r²SCAN run on Sc2WAl3 (space group P63/mmc) finished: unscreened plasma frequency = 2.95 eV, root-mean-square Fermi velocity = 3.64 ×10⁵ m/s, bulk resistivity × electron mean free path = 21.6 ×10⁻¹⁶ Ω m², lowest plasma frequency ωp = 2.53 eV, ħω_p (max) = 3.64 eV, best-axis ρλ = 13.1 ×10⁻¹⁶ Ω m²
HSE06 run on YScN2 (space group P4/nmm), 2 + 2 superlattice finished: mh* (harmonic average over directions) = 0.357 m_0
r²SCAN run on Sr2IrPt3Si4 (space group P-4m2) finished: strontium electric field gradient (Vzz) = 2.52 ×10²¹ V/m², EFG asymmetry parameter η at the Sr site = 0.23, absolute value of the nuclear quadrupole coupling constant of strontium = 18.6 MHz, highest-frequency Sr NQR line = 3.09 MHz
r²SCAN run on Mg3Rh2Ga7 (space group C2/c) finished: ρλ product along the least favorable axis = 41.0 ×10⁻¹⁶ Ω m²